Calculated properties

According to r²SCAN, tungsten boride (W3B2) [Cmmm, orthorhombic] has a cell volume (10 atoms) of 114.6 Å³ and a volume per atom of 11.46 Å³.
According to PBEsol, the La-Ni-Bi compound LaNiBi [F-43m, cubic] has a cell volume (12 atoms) of 291.1 Å³.
According to HISS, silver bismuth telluride (Ag3BiTe4) [C2/m, monoclinic] has a cell volume of 447.3 Å³, a number of formula units Z of 2 and a volume per atom of 27.96 Å³.
According to BEEF-vdW, SiSe [P63mc, hexagonal] has a cell volume of 110.7 Å³ and a number of formula units Z of 2.
At the SevenNet-0 (machine-learned potential) level, B2 MgLi [Pm-3m, cubic] shows a cell volume (Z = 1) of 40.36 Å³ and a volume per atom of 20.18 Å³.
According to MACE-MPA-0 (machine-learned potential), La6Sb3Se2S [C2/m, monoclinic] has a cell volume of 753.5 Å³ and a number of atoms in the cell of 24.
According to vdW-DF3-opt2, Pb6IrO [P-31m] has a cell volume (8 atoms) of 208.9 Å³.
According to r²SCAN, MnFeCo2 [Fm-3m] has a cell volume of 184.0 Å³, a number of formula units Z of 4 and a volume per atom of 11.50 Å³.